{"compound": "chalcopyrite MgSnAs2", "system": "(102) surface plane", "method": "r2SCAN+rVV10", "surface formation energy [J m⁻²]": 0.79}
{"compound": "V2Pd8Au", "space_group": "C2/m", "method": "r2SCAN", "DOS(EF) (with SOC) [per eV per atom]": 0.73}
{"compound": "CaP2S6", "space_group": "C2/c", "method": "r2SCAN", "EFG tensor eigenvalue Vzz for Ca [×10²¹ V/m²]": 1.93, "ηQ(Ca)": 0.40, "modulus of the calcium nuclear quadrupole coupling e²Qq/h [MHz]": 1.91, "highest NQR transition frequency for Ca [MHz]": 0.402, "EFG tensor eigenvalue Vzz for P [×10²¹ V/m²]": -3.97, "ηQ(P)": 0.65}
{"compound": "Ba7SrTi8O24", "space_group": "I4mm", "system": "O vacancy, site 8d at 0.25 0 0.87", "method": "DD-RSH-CAM", "remark": "further charges may be stable; By its imaginary polar vibration the perfect crystal would distort at 0 K, and these numbers are for the undistorted form", "E_ZPL (hole capture, initial charge +1) [eV]": 3.56, "dFC (hole capture, initial charge state +1) [eV]": 1.07, "mean energy of the phonons coupled to hole capture by a centre of charge +1 [meV]": 87}